First-principles data

Q: What does DFT-PBE give for GdSi (Pnma)?
A: The energy of formation is -0.81 eV/atom.

Task: estimate the DFT-r2SCAN result for LaGd3O4Cl4 (Amm2).
Answer: energy above hull 8 meV/atom, cohesive energy 6.12 eV/atom and density 6.26 g/cm³

Task: estimate the HSE06+D3 result for ZrTiS4 (P2/m) (+1.5% biaxial strain in the (100) plane).
Answer: computed band gap 1.23 eV

Q: What does DFT-r2SCAN give for Sr2Ag3Ga (Fmmm)?
A: The plasma frequency is 3.79 eV, the rms Fermi velocity is 4.56 ×10⁵ m/s, the resistivity times mean free path is 17.8 ×10⁻¹⁶ Ω m², the lowest plasma frequency is 3.11 eV, the highest plasma frequency is 4.17 eV and the resistivity times mean free path along best axis is 15.6 ×10⁻¹⁶ Ω m².

Q: What does DFT-r2SCAN give for CaMgB12 (P4/mmm)?
A: The electron mass (in the ab plane) is 0.29 m_e and the electron mass (along c) is 0.34 m_e.

Task: estimate the AM05 result for NiCo4Ge2 (R-3m).
Answer: net moment 0.27 μB/atom

Task: estimate the DFT-r2SCAN result for Sr7Ca2Al3O12F3 (P1).
Answer: energy of formation -3.37 eV/atom

Task: estimate the r2SCAN+rVV10 result for Pm-3m AuZn(110) on Fm-3m Rh(100), fit 4.
Answer: work of separation 4.33 J/m², shortest distance across 2.59 Å and contact potential -0.348 eV